DFT results

r2SCAN meta-GGA gives Ru3PdAl4 (space group Pmmm, no. 47) an elastic constant C44 of 120 GPa, an elastic constant C55 of 124 GPa and an elastic constant C66 of 127 GPa. r2SCAN meta-GGA gives TiTaS3 (space group P21/m, no. 11) an elastic constant C46 of 13.0 GPa.